First-principles data

formula	space group	theory	result
NaBaZrF7	Pnma	r2SCAN	elastic stiffness constant C44 19.6 GPa; elastic stiffness constant C55 27.3 GPa; elastic stiffness constant C66 32.2 GPa
Ba4CaLa3Te8	R-3m	r2SCAN+rVV10	elastic stiffness constant C11 71.9 GPa; elastic stiffness constant C12 21.8 GPa; elastic stiffness constant C13 34.2 GPa; elastic stiffness constant C33 63.6 GPa; elastic stiffness constant C44 37.4 GPa; elastic stiffness constant C14 -16.8 GPa
CoFe2Se4	Cm	r2SCAN	elastic stiffness constant C11 110 GPa; elastic stiffness constant C12 41.1 GPa; elastic stiffness constant C13 39.2 GPa; elastic stiffness constant C22 117 GPa; elastic stiffness constant C23 37.6 GPa; elastic stiffness constant C33 132 GPa
Ni2PtSi	Fmmm	r2SCAN	elastic stiffness constant C44 89.4 GPa; elastic stiffness constant C55 119 GPa; elastic stiffness constant C66 82.8 GPa